First-principles data

Crystal & Theory & Separation work [J/m^2] & Shortest film–substrate distance [Å] & Interface dipole potential [eV] \\
\hline
RuSb$_{2}$(110)/Cu$_{3}$TaSe$_{4}$(110) & r2SCAN+rVV10 & 0.71 & 2.57 & 0.30 \\